r²SCAN+rVV10 predicts that R-3m CuAlO2(01-12) on P-3m1 CaMg2Bi2(0001) has a work of separation of 0.77 J/m2, a shortest nearest-neighbour distance across the interface of 2.05 Å and an interface dipole Δ of -0.14 eV.
r²SCAN+rVV10 gives the Ca2Al2O5(110)/Mg2V2O7(001) interface a work of separation of 1.35 J/m2, a shortest nearest-neighbour distance across the interface of 1.83 Å and an interface dipole Δ of 0.24 eV.
r²SCAN+rVV10 predicts that the NdB6(111)/PtSi(011) interface has a work of separation of 1.89 J/m2, a shortest nearest-neighbour distance across the interface of 1.98 Å and a work function difference (NdB6 minus PtSi) of -0.876 eV.
r²SCAN+rVV10 gives the ScAlN2(100) [wurtzite (11-20)]/Ca2AsI(10-14) interface a work of separation of 0.95 J/m2, a shortest nearest-neighbour distance across the interface of 2.39 Å and an interface dipole Δ of 0.45 eV.
r²SCAN+rVV10 predicts that P4/mmm TiAlN2(001) [rock salt (100)] on I4/mcm Mo2B(211) has a work of separation of 3.37 J/m2, a shortest nearest-neighbour distance across the interface of 2.15 Å and a work function difference (TiAlN2 minus Mo2B) of -3.18 eV.
r²SCAN+rVV10 gives the YGa2(11-20)/SrCaSi(001) interface (remark: this method failed a lab check: work of separation) a work of separation of 1.54 J/m2.
r²SCAN+rVV10 gives Fm-3m Pt(111) on P63/mmc Nb4AlC3(0001) a work of separation of 5.72 J/m2, a shortest nearest-neighbour distance across the interface of 2.52 Å and a work function difference (Pt minus Nb4AlC3) of 1.25 eV.
r²SCAN+rVV10 gives the Ti3SiC2(0001)/SrHCl(001) interface (remark: this method failed a lab check: work of separation) a work of separation of 0.94 J/m2.
r²SCAN+rVV10 predicts that a bilayer of VCl3 has a work of separation of 0.205 J/m2, an interlayer shear force constant per unit area of 11.3 GPa/nm and a vdW gap between facing atomic planes of 3.06 Å.
r²SCAN+rVV10 predicts that the ZnSnF6(11-20)/tetragonal BaTiO3(100) interface has a work of separation of 0.695 J/m2, a shortest nearest-neighbour distance across the interface of 1.84 Å and an interface dipole Δ of 1.22 eV.
r²SCAN+rVV10 predicts that the Sr3GeO(100)/As2S3(010) interface has a work of separation of 1.28 J/m2 and a shortest nearest-neighbour distance across the interface of 2.38 Å.
r²SCAN+rVV10 gives Pm-3m LuMg(100) on P63/m Si3N4(10-10) (remark: this method failed a lab check: work of separation) a work of separation of 3.44 J/m2.
r²SCAN+rVV10 predicts that the Rh(100)/AgGaS2(101) interface (remark: this method failed a lab check: work of separation) has a work of separation of 2.44 J/m2.
r²SCAN+rVV10 gives P63/mmc Ta2AlC(0001) on P63mc AlN(10-10), fit 4 (remark: this method failed a lab check: work of separation) a work of separation of 2.93 J/m2.
r²SCAN+rVV10 gives the Pm(0001)/tetragonal YSi2(103) interface a work of separation of 2.31 J/m2, a shortest nearest-neighbour distance across the interface of 2.84 Å and a work function difference (Pm minus YSi2) of -0.93 eV.
r²SCAN+rVV10 gives the ScGe(010)/Sn(100) interface a work of separation of 1.59 J/m2, a shortest nearest-neighbour distance across the interface of 2.99 Å and a work function difference (ScGe minus Sn) of -1.20 eV.